AgPd7O12 (#10) / r²SCAN / shear modulus G: 52 GPa / E: 144 GPa
LaYMo2Si2C (Cm) / r²SCAN / shear modulus G: 67.7 GPa / E: 173 GPa / Poisson's ratio: 0.28 / crystallographic density D_x: 6.24 g cm⁻³ / incompressibility K: 131 GPa / universal anisotropy index A^U: 0.66
Mg3ZnIn (#12) / r²SCAN / shear modulus G: 17.9 GPa / E: 47.7 GPa / Poisson's ratio: 0.33 / crystallographic density D_x: 4.06 g cm⁻³ / incompressibility K: 47.6 GPa / universal anisotropy index A^U: 1.0
HfGe2 (Cmcm) / r²SCAN / shear modulus G: 74.3 GPa / E: 185 GPa